When Ca$_2$VNi$_2$ (space group C2/m) is calculated with PET-OMat-S (machine-learned potential), the unit cell volume (Z = 2) is 197.7 Å³.
When MgZn3O4 (space group Cm) is calculated with r2SCAN, the unit cell volume is 189.6 Å³ and the number of atoms in the cell is 16.
We ran r2SCAN on Ta6NbMo5 (space group Cmmm) and found that its unit cell volume is 404.2 Å³, its number of formula units Z is 2 and its volume per atom is 16.84 Å³.
We ran r2SCAN on Ba$_8$CaMg$_2$ (space group Immm) and found that its unit cell volume is 1179 Å³, its number of formula units Z is 2 and its volume per atom is 53.58 Å³.
We ran r2SCAN on MnPt$_8$ (space group Immm) and found that its unit cell volume (18 atoms) is 272.9 Å³.
When CaYPd$_2$ (space group Fm-3m) is calculated with r2SCAN, the unit cell volume is 340.5 Å³ and the number of formula units Z is 4.
When CaMgSn2O6 (space group R-3) is calculated with r2SCAN, the unit cell volume (hexagonal axes, 60 atoms) is 739.8 Å³.
We ran SCAN on rock-salt PbTe (space group Fm-3m) and found that its unit cell volume (Z = 4) is 272.5 Å³.
When cubic titanium(IV) carbide is calculated with PET-OMAD-S (machine-learned potential), the unit cell volume (Z = 4) is 79.13 Å³.
We ran r2SCAN on Zn$_2$AuInS$_4$ (space group I-42m) and found that its unit cell volume is 347.5 Å³ and its number of formula units Z is 2.
When zirconium dialuminide (ZrAl$_2$) (space group P6/mmm) is calculated with rSCAN, the unit cell volume (Z = 1) is 53.70 Å³.
We ran rev-vdW-DF2 on Rb$_4$HgP$_2$ (space group R-3m) and found that its unit cell volume (hexagonal axes, Z = 3) is 840.2 Å³.
When Mg8Au3Bi2 (space group Cmmm) is calculated with r2SCAN, the unit cell volume (26 atoms) is 598.0 Å³ and the volume per atom is 23.00 Å³.
When LaF3 (space group P63/m) is calculated with PET-OMat-S+D3(BJ) (machine-learned potential), the unit cell volume (8 atoms) is 131.3 Å³.
We ran rigid-ion Morse (force field) on TiSnO$_4$ (space group Pmma) and found that its unit cell volume (Z = 2) is 312.1 Å³ and its volume per atom is 26.01 Å³.
When Nb$_3$Mo$_3$Si$_2$ (space group R32) is calculated with r2SCAN, the unit cell volume (hexagonal axes) is 371.9 Å³ and the number of formula units Z is 3.